First-principles data

Sn2Ag3Te5 (R-3m) by r2SCAN+rVV10 => magnetic moment per atom 0.00 μB/atom
Ga8Mn4Y (I4/mmm) by r2SCAN => second-order elastic constant C11 151 GPa, second-order elastic constant C12 65.3 GPa, second-order elastic constant C13 37.8 GPa, second-order elastic constant C33 125 GPa, second-order elastic constant C44 44.8 GPa, second-order elastic constant C66 42.1 GPa
Al2MgS4 (Pnma), T = 600 K by r2SCAN => 100 × F_cubic/F_harmonic at classical thermal displacements 23, percent of heat-carrying phonon scattering due to four-phonon processes 9, percentage of κ_lat carried by phonon coherences 20
La3Pd2Au3 (Cmcm) by r2SCAN => occupation n_5d per Au atom 9.6, occupied Au 5d band centre relative to E_F -4.87 eV